Calculated properties

With r²SCAN+rVV10, we obtain for monoclinic ThPb3Na2Te6 (C2/m) a 5s-projected electron count per Te site in the occupied bands of 1.7, an occupied Te 5s band centre relative to the VBM of -10.42 eV, a 5p-projected electron count per Te site in the occupied bands of 4.6 and an occupied Te 5p band centre relative to the VBM of -1.80 eV.